Calculated properties

Within r²SCAN, Y₂CoZnC in P4/mmm, no. 123 is found to have an energy above hull of 3 meV/atom, a cohesive energy of 4.79 eV/atom, a states at Fermi level of 0.51 per eV per atom, an unenhanced Sommerfeld coefficient of 5.95 mJ/(mol K²) and a density of 5.78 g/cm³. Tl₄Ce₃InSe₈ in R3̄m, no. 166 was studied in r2SCAN+rVV10, where its energy above hull equals 37 meV/atom, its cohesive energy equals 4.23 eV/atom, its states at Fermi level equals 0.33 per eV per atom, its unenhanced Sommerfeld coefficient equals 12.3 mJ/(mol K²), its density equals 6.87 g/cm³ and its formation energy with spin-orbit coupling equals -1.274 eV/atom. Within r2SCAN+rVV10, La₄BiSb₂Te in P2/m, no. 10 is found to have an energy above hull of 0.0 meV/atom, a cohesive energy of 5.03 eV/atom, a states at Fermi level of 0.29 per eV per atom, an unenhanced Sommerfeld coefficient of 5.52 mJ/(mol K²), a density of 6.75 g/cm³ and a formation energy with spin-orbit coupling of -1.580 eV/atom. Mo5CrSi2 in P-4m2 was studied in r²SCAN, where its energy above hull equals 41 meV/atom, its cohesive energy equals 5.39 eV/atom, its states at Fermi level equals 0.48 per eV per atom, its unenhanced Sommerfeld coefficient equals 8.96 mJ/(mol K²) and its density equals 8.62 g/cm³. Within r²SCAN, Cu₃TiS₄ in P4̄3m, no. 215 is found to have an energy above hull of 31 meV/atom, a cohesive energy of 4.26 eV/atom, a states at Fermi level of 0.87 per eV per atom, an unenhanced Sommerfeld coefficient of 16.48 mJ/(mol K²) and a density of 4.14 g/cm³. TlAg₂SnCl₈ in P1̄, no. 2 was studied in r2SCAN+rVV10, where its energy above hull equals 71 meV/atom, its cohesive energy equals 2.83 eV/atom, its states at Fermi level equals 0.20 per eV per atom, its unenhanced Sommerfeld coefficient equals 5.6 mJ/(mol K²), its density equals 4.41 g/cm³ and its formation energy with spin-orbit coupling equals -0.928 eV/atom. Within r²SCAN, Sc₄CoRh₂Ga in R3̄m, no. 166 is found to have an energy above hull of 55 meV/atom, a cohesive energy of 5.07 eV/atom, a states at Fermi level of 0.43 per eV per atom, an unenhanced Sommerfeld coefficient of 8.00 mJ/(mol K²) and a density of 6.29 g/cm³. Within r²SCAN, Li₂CuUSe₄ in P2/m, no. 10 is found to have an energy above hull of 76 meV/atom, a cohesive energy of 3.95 eV/atom, a states at Fermi level of 0.34 per eV per atom, an unenhanced Sommerfeld coefficient of 6.40 mJ/(mol K²), a density of 6.19 g/cm³ and a formation energy with spin-orbit coupling of -1.139 eV/atom. LaAg₂Zn in C2/c, no. 15 was studied in r²SCAN, where its energy above hull equals 38 meV/atom, its cohesive energy equals 3.05 eV/atom, its states at Fermi level equals 0.49 per eV per atom, its unenhanced Sommerfeld coefficient equals 4.64 mJ/(mol K²) and its density equals 7.98 g/cm³. V₅Fe₄Ru in P4/mmm, no. 123 was studied in r²SCAN, where its energy above hull equals 104 meV/atom, its cohesive energy equals 4.94 eV/atom, its states at Fermi level equals 0.99 per eV per atom, its unenhanced Sommerfeld coefficient equals 23.3 mJ/(mol K²) and its density equals 7.55 g/cm³. Within r²SCAN, Y6MnSn2 in P-62m is found to have an energy above hull of 15 meV/atom, a cohesive energy of 4.34 eV/atom, a states at Fermi level of 0.59 per eV per atom, an unenhanced Sommerfeld coefficient of 12.60 mJ/(mol K²), a density of 5.32 g/cm³ and a formation energy with spin-orbit coupling of -0.514 eV/atom. Ca₂Rh₄GeAs₃ in P4̄m2, no. 115 was studied in r²SCAN, where its energy above hull equals 46 meV/atom, its cohesive energy equals 4.68 eV/atom, its states at Fermi level equals 0.40 per eV per atom, its unenhanced Sommerfeld coefficient equals 9.4 mJ/(mol K²) and its density equals 7.39 g/cm³. MnTi₄S₈ in C2/m, no. 12 was studied in r²SCAN, where its energy above hull equals 27 meV/atom, its cohesive energy equals 4.99 eV/atom, its states at Fermi level equals 0.30 per eV per atom, its unenhanced Sommerfeld coefficient equals 9.2 mJ/(mol K²) and its density equals 3.38 g/cm³. Within r²SCAN, HfZn₂In in P4/mmm, no. 123 is found to have an energy above hull of 0.0 meV/atom, a cohesive energy of 3.18 eV/atom, a states at Fermi level of 0.30 per eV per atom, an unenhanced Sommerfeld coefficient of 2.84 mJ/(mol K²), a density of 9.93 g/cm³ and a formation energy with spin-orbit coupling of -0.251 eV/atom. Within r2SCAN+rVV10, VPoS₂ in C2/m, no. 12 is found to have an energy above hull of 51 meV/atom, a cohesive energy of 4.14 eV/atom, a states at Fermi level of 0.38 per eV per atom, an unenhanced Sommerfeld coefficient of 3.60 mJ/(mol K²), a density of 5.74 g/cm³ and a formation energy with spin-orbit coupling of -0.765 eV/atom. Within r²SCAN, Sc₃MgIr₈ in P3m1, no. 156 is found to have an energy above hull of 0.0 meV/atom, a cohesive energy of 6.63 eV/atom, a states at Fermi level of 0.42 per eV per atom, an unenhanced Sommerfeld coefficient of 11.8 mJ/(mol K²), a density of 14.29 g/cm³ and a formation energy with spin-orbit coupling of -0.741 eV/atom. Within r²SCAN, Sc₂AsO in R3̄m, no. 166 is found to have an energy above hull of 291 meV/atom, a cohesive energy of 5.57 eV/atom, a states at Fermi level of 0.44 per eV per atom, an unenhanced Sommerfeld coefficient of 4.12 mJ/(mol K²) and a density of 4.87 g/cm³. Within r2SCAN+rVV10, Pt₃CrTe₈ in C2/m, no. 12 is found to have an energy above hull of 2 meV/atom, a cohesive energy of 3.93 eV/atom, a states at Fermi level of 0.18 per eV per atom, an unenhanced Sommerfeld coefficient of 5.0 mJ/(mol K²), a density of 8.99 g/cm³ and a formation energy with spin-orbit coupling of -0.396 eV/atom. MgRuRh₆ in P4/mmm, no. 123 was studied in r²SCAN, where its energy above hull equals 28 meV/atom, its cohesive energy equals 5.20 eV/atom, its states at Fermi level equals 0.86 per eV per atom, its unenhanced Sommerfeld coefficient equals 16.24 mJ/(mol K²) and its density equals 11.07 g/cm³. Within r²SCAN, Ca₃Mg₇Pd₄ in C2/m, no. 12 is found to have an energy above hull of 27 meV/atom, a cohesive energy of 2.96 eV/atom, a states at Fermi level of 0.43 per eV per atom, an unenhanced Sommerfeld coefficient of 14.3 mJ/(mol K²) and a density of 3.88 g/cm³. FeAuSb₆ in C2/m, no. 12 was studied in r2SCAN+rVV10, where its energy above hull equals 42 meV/atom, its cohesive energy equals 3.17 eV/atom, its states at Fermi level equals 0.36 per eV per atom, its unenhanced Sommerfeld coefficient equals 6.80 mJ/(mol K²), its density equals 8.00 g/cm³ and its formation energy with spin-orbit coupling equals 0.018 eV/atom. Within r2SCAN+U, CuNiAuO₄ in Imma, no. 74 is found to have an energy above hull of 145 meV/atom, a states at Fermi level of 0.35 per eV per atom, an unenhanced Sommerfeld coefficient of 5.74 mJ/(mol K²), a density of 8.16 g/cm³ and a formation energy with spin-orbit coupling of -0.569 eV/atom. Cu2PdSiSe4 in I-42m was studied in r²SCAN, where its energy above hull equals 90 meV/atom, its cohesive energy equals 3.64 eV/atom, its states at Fermi level equals 0.45 per eV per atom, its unenhanced Sommerfeld coefficient equals 8.40 mJ/(mol K²) and its density equals 5.69 g/cm³. Sc₃PSe₂ in Immm, no. 71 was studied in r²SCAN, where its energy above hull equals 10 meV/atom, its cohesive energy equals 5.27 eV/atom, its states at Fermi level equals 0.43 per eV per atom, its unenhanced Sommerfeld coefficient equals 6.12 mJ/(mol K²) and its density equals 4.51 g/cm³. Within r²SCAN, InGa₁₄Sn in Amm2, no. 38 is found to have an energy above hull of 99 meV/atom, a cohesive energy of 2.74 eV/atom, a states at Fermi level of 0.36 per eV per atom, an unenhanced Sommerfeld coefficient of 13.4 mJ/(mol K²), a density of 6.16 g/cm³ and a formation energy with spin-orbit coupling of 0.100 eV/atom. Within r²SCAN, Sc₁₀RuPd₃ in P6₃/mmc, no. 194 is found to have an energy above hull of 5 meV/atom, a cohesive energy of 4.74 eV/atom, a states at Fermi level of 1.13 per eV per atom, an unenhanced Sommerfeld coefficient of 37.2 mJ/(mol K²) and a density of 5.02 g/cm³. Sr₅Ag₅Zn₂ in C2/m, no. 12 was studied in r²SCAN, where its energy above hull equals 47 meV/atom, its cohesive energy equals 2.42 eV/atom, its states at Fermi level equals 0.55 per eV per atom, its unenhanced Sommerfeld coefficient equals 15.5 mJ/(mol K²) and its density equals 5.33 g/cm³. La₁₀Ge₃Se₇ in C2/m, no. 12 was studied in r2SCAN+rVV10, where its energy above hull equals 0.0 meV/atom, its cohesive energy equals 5.64 eV/atom, its states at Fermi level equals 0.38 per eV per atom, its unenhanced Sommerfeld coefficient equals 18.0 mJ/(mol K²) and its density equals 6.19 g/cm³. BaMg₁₃ in Fm3̄c, no. 226 was studied in r²SCAN, where its energy above hull equals 0.0 meV/atom, its cohesive energy equals 1.78 eV/atom, its states at Fermi level equals 0.29 per eV per atom, its unenhanced Sommerfeld coefficient equals 9.5 mJ/(mol K²) and its density equals 2.06 g/cm³. Within r²SCAN, Ni₃CrTe₄ in P4̄3m, no. 215 is found to have an energy above hull of 100 meV/atom, a cohesive energy of 3.48 eV/atom, a states at Fermi level of 0.66 per eV per atom, an unenhanced Sommerfeld coefficient of 12.48 mJ/(mol K²), a density of 6.74 g/cm³ and a formation energy with spin-orbit coupling of -0.160 eV/atom. Hf₂NbTe₂ in I4/mmm, no. 139 was studied in r2SCAN+rVV10, where its energy above hull equals 0.0 meV/atom, its cohesive energy equals 5.72 eV/atom, its states at Fermi level equals 0.43 per eV per atom, its unenhanced Sommerfeld coefficient equals 5.00 mJ/(mol K²), its density equals 9.75 g/cm³ and its formation energy with spin-orbit coupling equals -0.686 eV/atom. V6IrGa in Amm2 was studied in r²SCAN, where its energy above hull equals 85 meV/atom, its cohesive energy equals 5.08 eV/atom, its states at Fermi level equals 0.37 per eV per atom, its unenhanced Sommerfeld coefficient equals 6.96 mJ/(mol K²), its density equals 8.82 g/cm³ and its formation energy with spin-orbit coupling equals -0.339 eV/atom.